DFT results

According to r2SCAN+rVV10 with HSE06 band edges, a TiAlN₂(001) [rock salt (100)] contact to ScAuSn(100) (remark: this method failed a lab check: a barrier's change between two metals on one substrate) has an electron barrier height of 0.282 eV and a hole barrier height of -0.126 eV.

At the r2SCAN with HSE06 band edges level, the ZrSi₂/BeTe(110) interface (remark: this method failed a lab check: a barrier's change between two contacts on one III–V crystal; this method failed a lab check: a barrier's change between two nitrides or other such compounds on Si or Ge) shows an electron barrier height of 1.87 eV and a hole barrier height of 0.54 eV.

At the r2SCAN+rVV10 with HSE06 band edges level, the Sn(100)/InTaO₄(1̄11) interface shows an electron barrier height of 1.75 eV.

At the r2SCAN+rVV10 with HSE06 band edges level, the RuAl(110)/WO₃(001) interface shows an electron barrier height of 0.09 eV.

According to r2SCAN+rVV10 with HSE06 band edges, a NdPt₂(110) contact to Ca₄As₂O(001) (remark: this method failed a lab check: a barrier's change between two metals on one substrate; 4f levels left out) has an electron barrier height of 0.69 eV and a hole barrier height of 1.17 eV.

According to r2SCAN+rVV10 with HSE06 band edges, a Ta₃Al₂C(100) contact to hexagonal CdS(112̄0) (remark: this method failed a lab check: a barrier's change between two metals on one substrate) has an electron barrier height of 0.416 eV and a hole barrier height of 1.78 eV.

According to r2SCAN with HSE06 band edges, HfAl3 on InGaP2(001) (remark: this method failed its lab check) has an electron barrier height of 0.77 eV and a hole barrier height of 0.97 eV.

At the r2SCAN with HSE06 band edges level, the Zr₃Au/c-BN(001) interface (remark: this method failed its lab check) shows an electron barrier height of 2.87 eV and a hole barrier height of 2.91 eV.

According to r2SCAN+rVV10 with HSE06 band edges, a ScSi(111) contact to Cu₂ZnGeS₄(001) (remark: this method failed a lab check: a barrier's change between two metals on one substrate) has an electron barrier height of 0.538 eV and a hole barrier height of 1.12 eV.

At the r2SCAN+rVV10 with HSE06 band edges level, Fm-3m Pt(100) on Cmcm SnSe(010) (remark: this method failed a lab check: a barrier's change between two metals on one substrate) shows an electron barrier height of 0.08 eV and a hole barrier height of 0.41 eV.

At the r2SCAN+rVV10 with HSE06 band edges level, Pnnm CuSe2(010) on Fm-3m CaF2(111) (remark: this method failed a lab check: a barrier's change between two metals on one substrate) shows an electron barrier height of 4.98 eV and a hole barrier height of 4.52 eV.

According to r2SCAN+rVV10 with HSE06 band edges, the Pd(111)/LaGaO₃(100) interface has an electron barrier height of 2.63 eV.

At the r2SCAN+rVV10 with HSE06 band edges level, the Ag(001)/ZnWO₄(010) interface shows an electron barrier height of 0.493 eV.

According to r2SCAN+rVV10 with HSE06 band edges, P21212 Pd7Se4(100) on P63mc AlN(11-20) (remark: this method failed a lab check: a barrier's change between two metals on one substrate) has an electron barrier height of 3.38 eV and a hole barrier height of 2.26 eV.

According to r2SCAN+rVV10 with HSE06 band edges, P4/mbm Nb3Si2(100) on F-43m HoAuSn(110) (remark: this method failed a lab check: a barrier's change between two metals on one substrate; 4f levels left out) has an electron barrier height of 0.12 eV and a hole barrier height of -0.08 eV.

At the r2SCAN+rVV10 with HSE06 band edges level, a Ni₃Se₂(101̄1) contact to CdP₂(100) (remark: this method failed a lab check: a barrier's change between two metals on one substrate) shows an electron barrier height of 1.27 eV and a hole barrier height of 0.845 eV.